Computed values

Crystal	Case	Theory	Longest distance from Ta to its first shell of neighbours [Å]	Mean transverse strain [%]
thoreaulite (SnTa$_{2}$O$_{6}$)	+2% uniaxial strain along [010]	HSE06	2.144	-0.670